First-principles data

crystal & space group & case & method & result \\
\hline
orthorhombic CsEr₂Ag₃Te₅ & Cmcm & - & r2SCAN+rVV10 & modulus of rigidity 19.8 GPa; Young's modulus E 50.9 GPa; Poisson's ratio σ 0.29; ρ_calc 7.06 g/cm^3; K 39.3 GPa; universal anisotropy index A^U 0.29 \\
trigonal Ti₄Cu₁₅O & P-3 & treated as non-magnetic & r2SCAN & ρ_calc 7.92 g/cm^3; cohesive energy 4.24 eV per atom; DOS at the Fermi level 0.558 per eV per atom \\